DFT results

According to DFT-r2SCAN, Zn<sub>2</sub>PtBa [R-3m, no. 166] has a Ba 5d PDOS at E<sub>F</sub> (states/eV/Ba atom) of 0.84, a Pt 5d PDOS at E<sub>F</sub> (states/eV/Pt atom) of 0.14 and a Zn 3d PDOS at E<sub>F</sub> (states/eV/Zn atom) of 0.010.
At the r2SCAN+U level, Ga<sub>2</sub>NiGeO<sub>6</sub> [C2/c, no. 15] (at 300 K) shows a third- to second-order force ratio F<sub>3</sub>/F<sub>2</sub> in percent at classical thermal displacements of 14, a four-phonon share of heat-carrying phonon scattering in per cent of 3 and a coherence contribution to lattice thermal conductivity in percent of 2.
At the DFT-r2SCAN level, amorphous Si oxynitride with 66% N (remark: a learned potential made the glass) shows a DC dielectric constant of 7.10.
At the r2SCAN+U level, Li4Cr3VO8 [P2/m] shows a magnetization M of 0.00 μ_B/atom.
According to PET-OMat-S (machine-learned potential), CuSrBaAs<sub>2</sub> [Cmc2<sub>1</sub>, no. 36] (remark: doubtful: it relaxed to a cell whose proportions differ from the given one's by over 8%) has a frequency of the lowest Γ-point optical mode (negative values denote imaginary frequencies) of 43.85 cm⁻¹.
According to DFT-r2SCAN, CrAg<sub>2</sub>O<sub>2</sub> [P-3m1, no. 164] has a μ_0M_s of 0.49 T and a degree of spin polarisation at the Fermi energy of 84 %.
At the DFT-r2SCAN level, Al<sub>5</sub>CuRh<sub>6</sub> [Cmmm, no. 65] shows a volume of 13.1 Å3/atom.
According to DFT-r2SCAN, IrY<sub>2</sub>Ge [P2<sub>1</sub>/m, no. 11] has a bulk modulus of 96 GPa.
At the r2SCAN+rVV10 level, Tm<sub>2</sub>(C<sub>2</sub>O<sub>4</sub>)<sub>3</sub>·6H<sub>2</sub>O [P-1, no. 2] shows a single-crystal elastic constant C45 of 9.1 GPa, a single-crystal elastic constant C46 of -6.0 GPa and a single-crystal elastic constant C56 of -6.2 GPa.
According to DFT-r2SCAN, Ga incorporated on the Si sublattice complexed with S incorporated on the C sublattice in 4H-SiC [P6<sub>3</sub>mc, no. 186] has a lowest energy found relative to the nearest-neighbour configuration for defects 3.61 Å apart in charge state +1 of 0.54 eV.
According to r2SCAN+rVV10, K<sub>3</sub>BrCl<sub>2</sub> [P-3m1, no. 164] has an electron effective mass m* of 0.43 m0.
According to DFT-r2SCAN, CoNi2Cd [P4/mmm] has a bulk modulus of 158 GPa.
According to DFT-r2SCAN, InIrMg [P4<sub>2</sub>/mmc, no. 131] has an optical absorption per unit volume of a small spherical particle in water between 400 and 700 nm of 31 μm²/μm³ and an optical absorption per unit volume of a small spherical particle in water between 700 and 1350 nm of 8.7 μm²/μm³.
According to revPBE, Eu<sub>3</sub>Sb<sub>4</sub>S<sub>9</sub> [Pnma, no. 62] (remark: it relaxed far from the starting structure) has a magnetization M of 1.29 μ_B/atom.
At the DFT-r2SCAN level, FeMnV<sub>2</sub> [Fm-3m, no. 225] shows a magnetization M of 0.25 μ_B/atom.
At the DFT-r2SCAN level, Mg3HfO5 [Cmcm] shows a magnetization M of 0.00 μ_B/atom.
According to r2SCAN+U, FeMnY<sub>2</sub>O<sub>6</sub> [P2<sub>1</sub>/c, no. 14] has a longitudinal sound velocity of 7.07 km s⁻¹, a transverse acoustic velocity of 3.70 km s⁻¹, an average sound speed v<sub>avg</sub> of 4.14 km s⁻¹, a Debye temp. of 550 K and a κ<sub>ph</sub>,min of 1.6 W/m·K.
According to DFT-r2SCAN, NiHf<sub>2</sub>Si<sub>2</sub> [C2/m, no. 12] has an enthalpy of formation of -0.90 eV/atom.
At the DFT-r2SCAN level, RhAu4 [I4/m] shows a (ρλ)_max (worst transport axis) of 17.1 ×10⁻¹⁶ Ω m².
At the DFT-r2SCAN level, a (213)-oriented surface of Zr<sub>6</sub>ON<sub>2</sub> [Pnnm, no. 58] shows a work function φ of 3.15 eV.
According to r2SCAN with HSE06 band edges, Sb incorporated on the Ge sublattice in Ga<sub>2</sub>SrGe<sub>2</sub>O<sub>8</sub> [P2<sub>1</sub>/c, no. 14] (site 4e at 0.44 0.7 0.06) has a number of unpaired electrons per defect of charge +1 of 0.00, a number of unpaired electrons per defect of charge 0 of 1 and a number of unpaired electrons per defect of charge -1 of 0.00.
According to r2SCAN+rVV10 with HSE06 band edges, a Ge-on-Te antisite in Y<sub>4</sub>GeTe<sub>4</sub> [C2/m, no. 12] (site 4i at 0.19 0 0.8, in the growth that favours it most) (remark: further charges may be stable) has a formation energy with the Fermi level at midgap of 1.82 eV.
According to DFT-r2SCAN, Al<sub>4</sub>Ir<sub>3</sub>MgLa<sub>2</sub> [P-4m2, no. 115] has a V<sub>zz</sub>(La) of 6.02 ×10²¹ V/m², a η of the EFG at La of 0.24, an absolute value of eQV_zz/h at the lanthanum nucleus of 30.0 MHz, a max. NQR freq. (La) of 6.39 MHz, a V<sub>zz</sub>(Mg) of 0.44 ×10²¹ V/m² and a η of the EFG at Mg of 0.00.
According to DFT-r2SCAN, ordered Zr<sub>0.5</sub>Ti<sub>0.5</sub>IrAs [Pm, no. 6] has an energy above the convex hull of 11 meV atom⁻¹, an atomization energy per atom of 6.06 eV/atom, a density of 10.27 g/cm3 and an energy of formation including the spin-orbit interaction of -0.992 eV/atom.
At the DFT-r2SCAN level, a (001)-oriented surface of Ti<sub>2</sub>Sr<sub>3</sub>O<sub>5</sub>F<sub>4</sub> [I4/mmm, no. 139] (top layer TiO<sub>2</sub>, then SrO, from the bulk band edges) shows a valence band maximum below the vacuum level of 5.84 eV.
According to DFT-r2SCAN, Au<sub>3</sub>La<sub>5</sub> [P6<sub>3</sub>/mcm, no. 193] has an optical absorption per unit volume of a small spherical particle in water between 400 and 700 nm of 26 μm²/μm³ and an optical absorption per unit volume of a small spherical particle in water between 700 and 1350 nm of 4.1 μm²/μm³.
According to DFT-PBEsol, CoV<sub>3</sub> [Pm-3n, no. 223] (-1% biaxial strain in the (110) plane) has a volume of 11.9 Å3/atom.
According to DFT-r2SCAN, ordered Ge<sub>0.5</sub>Si<sub>0.5</sub> [C2/m, no. 12] has a bulk-to-shear modulus ratio of 1.44, a longitudinal sound velocity of 6.35 km s⁻¹, a transverse acoustic velocity of 3.81 km s⁻¹, an average sound speed v<sub>avg</sub> of 4.22 km s⁻¹, a Debye temp. of 449 K and a κ<sub>ph</sub>,min of 0.99 W/m·K.
At the revTPSS level, Ir<sub>2</sub>NiLa<sub>3</sub>P<sub>3</sub> [I4<sub>1</sub>md, no. 109] shows a volume of 19.7 Å3/atom.
At the DFT-r2SCAN level, SrGeN<sub>2</sub> [C2/c, no. 15] shows an n-type DOS effective mass of 0.54 m0, an effective density of states in the conduction band at 300 K of 9.9e+18 cm⁻³, an energy distance from the lowest conduction band to the next of 0.29 eV, an effective mass of holes of 3.3 m0, a hole DOS effective mass of 9.4 m0 and an effective valence band density of states (300 K) of 7.3e+20 cm⁻³.
According to r2SCANh, ordered Rb<sub>0.75</sub>K<sub>0.25</sub>I [Cmmm, no. 65] (-3% biaxial strain in the (001) plane) has a calculated E<sub>g</sub>^dir of 5.021 eV.
At the r2SCAN+rVV10 level, Np<sub>3</sub>CaCs<sub>3</sub>S<sub>8</sub> [R-3m, no. 166] shows a magnetization M of 0.67 μ_B/atom.